With Boltzmann equation in r²SCAN+U, we obtain for SrLaFeSnO6 (Pc) (remark: without scattering by spins) a κ$_{L}$,max/κ$_{L}$,min at room temperature from the r²SCAN+U phonon BTE of 1.15, a κ$_{lat}$ along the lowest-conductivity axis (T = 300 K, BTE, r²SCAN+U) of 3.82 W/m·K and a mean phonon thermal conductivity κ$_{ph}$ at room temperature calculated using r2SCAN with a Hubbard U correction of 4.15 W/m·K.